Simulation summary

With r2SCAN+rVV10, we obtain for Mg(AsF6)2 in P-1 an exfoliation energy of 14.8 meV/Å², an exfoliation energy of 22 meV/atom, a layer ionisation energy of 11.25 eV and a layer electron affinity of 4.93 eV.

Calculations on an ultrathin sheet of SnGeS₂Se₂ in Cm, no. 8 (N = 4 layers) with r2SCAN+D3(BJ) yield a cleavage energy of 0.33 J/m².

With r2SCAN+U, we obtain for Fe₂Na₃O₆ in C2, no. 5 a mean Bader charge (Na) of 0.87 e, a mean Bader charge (Fe) of 1.95 e and a mean Bader charge (O) of -1.09 e.

Calculations on a (011) slab of In₂Y₅O₂ in Imma, no. 74 with r2SCAN yield a surface energy of 0.92 J/m².

With HSE06, we obtain for PuYNa₂S₄ in P2/m, no. 10 a calculated band gap of 2.03 eV.

Calculations on fcc Ag(110) on top of orthorhombic BaMgF₄(010), fit 2 with r2SCAN+rVV10 with HSE06 band edges (remark: this method failed a lab check: a barrier's change between two metals on one substrate) yield an electron barrier of 2.88 eV and a hole barrier of 6.58 eV.

With r2SCAN, we obtain for Li₆Rb₅B₁₁O₂₂ in C2, no. 5 a cohesive energy of 5.77 eV per atom.

Calculations on La₂Sc₂CBi₂ in I4/mmm, no. 139 with r2SCAN+rVV10 yield a shear modulus of 41.4 GPa, a Young's modulus of 104 GPa, a Poisson ratio of 0.26, a density of 7.42 g/cm³, a hydrostatic bulk modulus of 71.7 GPa and a universal anisotropy index of 1.4.

With HSE06, we obtain for SrCuAgGeS3Se in P1 (at 2 GPa) (remark: doubtful: this method may have relaxed the cell to another structure than the given one) a lowest optical phonon at the zone centre (negative if imaginary) of 25.22 cm⁻¹.

Calculations on a neutral vacant N site (Va(N)) in Mg₃BN₃ in P4/mmm, no. 123 (1c site (0.5, 0.5, 0), under N-rich conditions) with r2SCAN yield a unrelaxed formation energy of 3.40 eV.

With MACE-MPA-0 (machine-learned potential), we obtain for Mn₃Si in Pm-3n, no. 223 a bulk modulus of 158 GPa.

Calculations on C₁₆H₂₆Co₂O₄P₂ in P-1, no. 2 with r2SCAN+rVV10 yield an elastic constant (C24) of 0.9 GPa, an elastic constant (C25) of -0.8 GPa, an elastic constant (C26) of 0.6 GPa, an elastic constant (C34) of 1.1 GPa, an elastic constant (C35) of -3.0 GPa and an elastic constant (C36) of -0.8 GPa.

With r2SCAN, we obtain for WSc₂CeO₈ in Cmmm, no. 65 a mean Bader charge (Ce) of 2.40 e, a mean Bader charge (Sc) of 2.15 e, a mean Bader charge (W) of 3.18 e and a mean Bader charge (O) of -1.23 e.

Calculations on In₂AgPSe₂ in I-4m2, no. 119 with r2SCAN+rVV10 and r2SCAN (remark: signs depend on the cell's orientation) yield a piezoelectric stress coefficient (e15) of 0.21 C/m² and a piezoelectric stress coefficient (e31) of 0.18 C/m².

Calculations on Ga₂In₃N₄As in R3m, no. 160 (ε_[0001] = +1.5%, uniaxial) with HSE06 yield a calculated band gap of 0.00 eV.

Calculations on amorphous B₂₄Co₂₅Fe₅₁ with r2SCAN (remark: a learned potential made the glass) yield a density of 7.574 g/cm³, a mean coordination of 12.115, a mean bond length of 2.429 Å and a formation energy of -0.009 eV/atom.